DFT (PBEsol) gives SrAg4Sn [F-43m] a conventional cell volume (24 atoms) of 496.2 Å³.
N12-SX predicts that SrCaAuSb [I-4m2] has a conventional cell volume (Z = 2) of 226.8 Å³ and a volume per atom of 28.35 Å³.
DFT (PBEsol) gives MgCu2SiSe4 [Pmn21] a conventional cell volume (Z = 2) of 346.2 Å³ and a volume per atom of 21.64 Å³.
OFR2 predicts that FrPtH2 [Cmcm] has a conventional cell volume of 357.6 Å³, a number of formula units Z of 4 and a volume per atom of 22.35 Å³.
DFT (r2SCAN) predicts that Li2MgC [P63/mmc] has a conventional cell volume of 91.36 Å³ and a number of formula units Z of 2.
hybrid DFT (HSE06) predicts that CsLiGa2S2Br4 [P1] has a conventional cell volume (10 atoms) of 313.3 Å³.
DFT (r2SCAN) predicts that InGaAlP3 [P3m1] has a conventional cell volume (6 atoms) of 133.2 Å³ and a volume per atom of 22.20 Å³.
DFT (r2SCAN) gives W5Ru3 [P-4m2] a conventional cell volume (8 atoms) of 121.3 Å³.
DFT (r2SCAN) predicts that Ag2BiCu4O8 [Cmmm] has a conventional cell volume (Z = 2) of 388.5 Å³.
DFT (PBEsol) predicts that AgAlSiO4 [I-4] has a conventional cell volume (Z = 2) of 188.0 Å³ and a volume per atom of 13.43 Å³.
r2SCAN+rVV10 predicts that Cu2Nb4O11 [C2/m] has a conventional cell volume of 464.5 Å³ and a number of atoms in the cell of 34.
EAM (force field) predicts that Au2Al [Fm-3m] has a conventional cell volume (Z = 4) of 224.5 Å³.
Stillinger-Weber (force field) predicts that HgS [P3m1] has a conventional cell volume (Z = 8) of 402.1 Å³.
rVV10 predicts that AlSe2 [P-1] has a conventional cell volume (Z = 2) of 159.1 Å³ and a volume per atom of 26.52 Å³.
hybrid DFT (HSE06) predicts that Nb8Ru3Cu5 [P4mm] has a conventional cell volume (Z = 1) of 245.3 Å³.
r2SCAN+rVV10 gives BaBi3 [Pm-3m] a conventional cell volume of 133.3 Å³, a number of atoms in the cell of 4 and a volume per atom of 33.32 Å³.
r2SCAN+rVV10 predicts that CuHg3AlO5 [P21/c] has a conventional cell volume of 542.8 Å³ and a number of formula units Z of 4.
r2SCAN+D3(BJ) predicts that BiGaO3 [P4mm] has a conventional cell volume of 63.52 Å³, a number of atoms in the cell of 5 and a volume per atom of 12.71 Å³.
DFT-LDA gives rock-salt vanadium carbide [Fm-3m] a conventional cell volume (8 atoms) of 68.48 Å³.
DFT (r2SCAN) predicts that Hf2Ir5GaB2 [P4/mbm] has a conventional cell volume of 272.6 Å³ and a number of atoms in the cell of 20.
DFT (PBEsol) predicts that Ti2Si5C5Sn2 [R3m] has a conventional cell volume (hexagonal axes, 42 atoms) of 601.4 Å³ and a volume per atom of 14.32 Å³.
DFT (PBEsol) gives tetragonal rutile tin dioxide a conventional cell volume of 76.18 Å³ and a number of atoms in the cell of 6.
r2SCAN+rVV10 gives InSeCl (indium selenide chloride) [P21/m] a conventional cell volume of 161.4 Å³, a number of atoms in the cell of 6 and a volume per atom of 26.90 Å³.
optB88-vdW predicts that 2H-tin disulfide has a conventional cell volume (3 atoms) of 70.49 Å³.